Computed values

Crystal & Space group & Theory & Result \\
\hline
CaBi6V4O20 & P-1 & r2SCAN meta-GGA & unit cell volume 454.5 Å³; number of atoms in the cell 31; volume per atom 14.66 Å³ \\
TaNbMo$_6$ & P4/mmm, No. 123 & BEEF-vdW & volume of the conventional unit cell 131.0 Å³; number of atoms in the cell 8; volume per atom 16.38 Å³ \\
Rb$_2$Ag$_2$SiTe$_4$ & Ibam, No. 72 & r²SCAN+rVV10 & cell volume V 1174 Å³; number of formula units Z 4 \\
LiAgAl$_2$Te$_2$Se$_2$ & C2, No. 5 & HSE06 hybrid DFT & cell volume V (16 atoms) 428.2 Å³ \\
Cs$_2$SiF$_6$ & Fm-3m, No. 225 & BLYP & volume of the unit cell 749.9 Å³; number of atoms in the cell 36 \\
Al$_2$SiS & I-42d, No. 122 & MACE-MPA-0 (machine-learned potential) & unit cell volume (Z = 4) 347.8 Å³ \\
hexagonal MgB$_2$ & - & r2SCAN meta-GGA & volume of the conventional unit cell (3 atoms) 28.53 Å³ \\
La$_2$CoCuC & P4/mmm, No. 123 & r²SCAN+rVV10 & conventional cell volume (Z = 1) 100.3 Å³; volume per atom 20.06 Å³ \\
SnGe & F-43m, No. 216 & SevenNet-0 (machine-learned potential) & cell volume (8 atoms) 240.0 Å³; volume per atom 30.00 Å³ \\
BaAgO$_2$ & P4/mmm, No. 123 & r²SCAN+D4 & unit cell volume 66.31 Å³; number of formula units Z 1 \\
SbAlPAs & P-4m2, No. 115 & r2SCAN meta-GGA & cell volume (8 atoms) 210.0 Å³ \\
Co$_4$PtNi$_2$Al & R-3m, No. 166 & DFT (PBEsol) & conventional cell volume (hexagonal axes) 272.8 Å³; number of atoms in the cell 24 \\
InTe & I4/mcm, No. 140 & r2SCAN meta-GGA & unit-cell volume 533.5 Å³; number of atoms in the cell 16 \\
LaCoSi & P4/nmm, No. 129 & PET-OMat-S (machine-learned potential) & cell volume 119.5 Å³; number of formula units Z 2 \\
Ga$_3$AlAs$_2$P$_2$ & Cm, No. 8 & SevenNet-0 (machine-learned potential) & unit-cell volume 354.1 Å³; number of atoms in the cell 16 \\
AlNbO$_4$ & I4$_1$md, No. 109 & HSE06 hybrid DFT & volume of the conventional unit cell 245.8 Å³; number of formula units Z 4 \\
HfGeO$_4$ & I4$_1$md, No. 109 & r2SCAN meta-GGA & unit cell volume (24 atoms) 263.8 Å³ \\
Cs2NaCuO2 & C2/m & DFT (PBEsol) & conventional cell volume 354.9 Å³; number of atoms in the cell 12 \\
BaSrZrSnO$_6$ & P4$_2$/m, No. 84 & DFT (PBEsol) & volume of the unit cell 278.0 Å³; number of formula units Z 2 \\
wakefieldite (YVO$_4$) & - & r2SCAN meta-GGA & conventional cell volume 320.1 Å³; number of atoms in the cell 24 \\
Ni$_4$ZnGaN$_2$ & P-6m2, No. 187 & DFT (PBEsol) & unit cell volume (8 atoms) 82.85 Å³ \\
ThAl$_4$C$_4$ & P-3m1, No. 164 & r2SCAN meta-GGA & volume of the conventional unit cell (Z = 1) 118.7 Å³ \\
MnFe$_2$Co & Fm-3m, No. 225 & r2SCAN meta-GGA & volume of the conventional unit cell (Z = 4) 193.1 Å³ \\
LaAg$_3$O$_4$ & Pm-3n, No. 223 & r²SCAN+D3(BJ) & cell volume (Z = 2) 226.0 Å³ \\